First-principles data

| Compound | Space group | System | Functional | Remark | Result |
|---|---|---|---|---|---|
| SrPtSn2 | #11 | - | r2SCAN | - | elastic constant (C46) 0.1 GPa |
| sulvanite Cu3NbTe4(110) surface | #215 | - | r²SCAN+rVV10 | - | surface energy 0.72 J/m² |
| Sc3ZrC3O | #47 | - | r2SCAN | - | volume 12.4 Å³ per atom |
| InGaAsP | #160 | - | r²SCAN with spin–orbit coupling | The undoped crystal's own electrons and holes change the coefficient by 10 μV/K or more up to 10¹⁸ per cm³ at 600 K and up to 10¹⁹ at 900 K, and the second set's often at heavier doping and lower temperature too. Those values, of which some even have their sign reversed, hang on the gap, and on giving electrons and holes the same relaxation time. r2SCAN usually makes a gap too narrow. HSE06 gives these bands a gap of 0.61 eV | undoped carriers of each sign (300 K) 8e+15 per cm³; undoped carriers of each sign (600 K) 4.3e+17 per cm³; undoped carriers of each sign (900 K) 2.4e+18 per cm³ |
| BaMnPF(101) surface | #129 | P termination above MnF, from the bulk band edges | HSE06 | - | surface electron affinity 2.68 eV |
| Li4InAsO6 | #5 | In-on-As antisite defect | r²SCAN with HSE06 band edges | - | transition level above valence band (-1/-2) 1.60 eV; transition level below conduction band (-1/-2) 3.29 eV |
| CaF2 | #225 | Na-on-Ca substitution | r2SCAN | - | transition level above valence band (+1/0) -0.22 eV; transition level above valence band (0/-1) 0.35 eV |
| PbTcO4I | C2/m | - | r²SCAN+rVV10 shifted to the HSE06 gap | - | calculated onset above band gap 0.17 eV; onset of direct absorption at 10 per μm 2.74 eV; direct absorption at 589 nm 2.3 per μm; efficiency of an ideal solar cell 0.5 μm thick by direct absorption 19.7 % |
| TiGeTe6 | C2/m | neutral Ge vacancy, Ge-rich | r²SCAN+rVV10 | - | formation energy 1.43 eV |
| TiTa3Si2 | #65 | - | r2SCAN | - | net magnetic moment 0.00 μB per atom |
| Na2Pd3O7 | #2 | - | r2SCAN | - | r2SCAN gap without the coupling 1.32 eV |
| Cu4Si | Imma | - | r2SCAN | - | permittivity at 633 nm (ε1) -7.0; permittivity at 633 nm (ε2) 15 |
| La2IrRhB2N2(001) surface | #115 | 22.5 Å thick | MGGAC | - | work function 1.70 eV |
| WMoSiGe3 | #38 | - | r2SCAN | - | density of states within about 0.2 eV of the Fermi level 0.130 states/eV per atom; Drude plasma energy (mean over directions) 2.329 eV; resistivity times mean free path, ρλ (mean over directions) 54.49 10⁻¹⁶ Ω m² |
| rock-salt InTe(110) on a rhombohedral RbHoO2(10-14) substrate | - | - | r²SCAN+rVV10 | - | shortest distance across 2.11 Å; interface dipole 1.81 eV |
| K2PuF6 | Immm | - | r²SCAN+U | - | net magnetic moment 0.44 μB per atom |
| CuBeGaSe3 | #8 | H interstitial, Δμ at the growth limit of lowest defect ΔHf | r²SCAN with HSE06 band edges | - | formation energy with Fermi level in mid gap 1.87 eV |
| ErHPo | #187 | - | HSE06 | 4f levels left out | calculated band gap 1.98 eV |
| Mo2WSe6 | #12 | - | r²SCAN+rVV10 | - | formation energy -0.48 eV per atom |
| LiAgPb2F6 | #148 | - | r2SCAN | - | volume 14.7 Å³ per atom |
| ScFeCoB2 | #119 | - | r²SCAN with spin–orbit coupling | - | magnetic anisotropy constant 0.74 MJ/m³; magnetic anisotropy energy 0.12 meV per magnetic atom; magnetic anisotropy field 3.1 T; magnetic hardness parameter 1.61; bound on the energy product 72 kJ/m³; spin magnetisation 0.60 T |
| ScPt3Zn2 | #164 | - | r2SCAN | - | reflectance (450 nm) 40 %; reflectance (550 nm) 54 %; reflectance (633 nm) 65 %; reflectance (650 nm) 67 % |
| HgCdTe2 | R3m | - | HSE06 with spin–orbit coupling | - | undoped Seebeck coefficient (300 K) -438 μV/K; undoped Seebeck coefficient (600 K) -214 μV/K; undoped Seebeck coefficient (900 K) -146 μV/K |
| CH4N2O | #62 | P = 4 GPa | HSE06+D3 | doubtful: two programs disagree under rVV10 | lattice constant a 6.710 Å; lattice constant b 7.106 Å; change in volume -15.69 % |
| ZrTi2O6 | #8 | P = 10 GPa | r2SCAN | - | lowest optical phonon at the zone centre (negative if imaginary) 125.3 cm⁻¹; mean electronic relative permittivity 5.420; long-wavelength refractive index (mean over directions) 2.328 |
| Y2ZnTe | #63 | - | r²SCAN+rVV10 | - | field gradient Vzz (Zn) -3.15 ×10²¹ V/m²; field gradient's asymmetry (Zn) 0.48; quadrupole coupling size (Zn) 9.30 MHz; highest NQR line (Zn) 2.68 MHz; field gradient Vzz (Te) -2.32 ×10²¹ V/m²; field gradient's asymmetry (Te) 0.41 |
| Ca5Pd2Au2 | #64 | - | r2SCAN | - | formation energy -0.70 eV per atom |
| TiZrCrMo3 | R3m | - | PBEsol | - | density of states within about 0.2 eV of the Fermi level 0.601 states/eV per atom; shear modulus (Hill average) 61.40 GPa; Young's modulus (Hill average) 167.3 GPa; elastic constant C11 300.4 GPa; elastic constant C12 166.0 GPa; elastic constant C13 154.8 GPa |
| Nb4FeP | #124 | - | r²SCAN with spin–orbit coupling | - | orbital moments (spins along c, Fe) 0.056 μB; orbital moments (spins along a, Nb) -0.004 μB; orbital moments (spins along a, Fe) 0.045 μB |
| BeCdSeTe | #25 | +1.5% biaxial strain parallel to (100), zero out-of-plane strain | optPBE-vdW | without LO-TO splitting | highest zone-center phonon frequency 431 cm⁻¹ |
| Li3CoFe2O6 | #12 | - | r2SCAN | - | bulk modulus 138 GPa |
| La3Cu2AmO8 | #99 | - | r²SCAN+U | - | states at the Fermi level per eV per atom of its element (La 5d) 0.008; states at the Fermi level per eV per atom of its element (La 4f) 0.007; states at the Fermi level per eV per atom of its element (Cu 3d) 0.28; states at the Fermi level per eV per atom of its element (Am 6d) 0.016; states at the Fermi level per eV per atom of its element (Am 5f) 2.97; states at the Fermi level per eV per atom of its element (O 2p) 0.087 |